Computed values

Zn4PtNi3 [Pmmm] | r2SCAN | absorption cross section per particle volume (C_abs/V) for a small sphere immersed in water, 400 to 700 nm: 22 μm²/μm³ | absorption cross section per particle volume (C_abs/V) for a small sphere immersed in water, 700 to 1350 nm: 5.2 μm²/μm³